Simulation summary

crystal, space group, theory, remark, result
orthorhombic CuInHfSe₃, Cmcm, r2SCAN, -, elastic stiffness constant C44 8.3 GPa; elastic stiffness constant C55 28.2 GPa; elastic stiffness constant C66 22.0 GPa
C4HN5, P21/c, r²SCAN+rVV10, -, elastic stiffness constant C44 5.4 GPa; elastic stiffness constant C55 8.0 GPa; elastic stiffness constant C66 11.2 GPa; elastic stiffness constant C15 2.2 GPa; elastic stiffness constant C25 2.4 GPa; elastic stiffness constant C35 -0.1 GPa
BaZnCl4, Pnna, r²SCAN+rVV10, -, elastic stiffness constant C44 5.7 GPa; elastic stiffness constant C55 7.9 GPa; elastic stiffness constant C66 16.1 GPa
La2ZnNiO6, C2/m, r²SCAN+U, elastically unstable, elastic stiffness constant C11 298 GPa; elastic stiffness constant C12 112 GPa; elastic stiffness constant C13 123 GPa; elastic stiffness constant C22 303 GPa; elastic stiffness constant C23 115 GPa; elastic stiffness constant C33 274 GPa
tetragonal CaPdIn₆, P4/mmm, r2SCAN, -, elastic stiffness constant C11 79.5 GPa; elastic stiffness constant C12 30.6 GPa; elastic stiffness constant C13 50.6 GPa; elastic stiffness constant C33 78.7 GPa; elastic stiffness constant C44 20.3 GPa; elastic stiffness constant C66 20.0 GPa
trigonal FePtSbO₆, P-31c, r²SCAN+U, -, elastic stiffness constant C11 370 GPa; elastic stiffness constant C12 154 GPa; elastic stiffness constant C13 136 GPa; elastic stiffness constant C33 212 GPa; elastic stiffness constant C44 104 GPa; elastic stiffness constant C15 -22.7 GPa
trigonal Nb₁₀Ge₆S, P-31m, r2SCAN, -, elastic stiffness constant C11 342 GPa; elastic stiffness constant C12 132 GPa; elastic stiffness constant C13 112 GPa; elastic stiffness constant C33 331 GPa; elastic stiffness constant C44 95.6 GPa; elastic stiffness constant C15 8.5 GPa
Sr2CaRh2, Immm, r2SCAN, -, elastic stiffness constant C11 81.2 GPa; elastic stiffness constant C12 37.8 GPa; elastic stiffness constant C13 36.3 GPa; elastic stiffness constant C22 85.4 GPa; elastic stiffness constant C23 16.0 GPa; elastic stiffness constant C33 53.8 GPa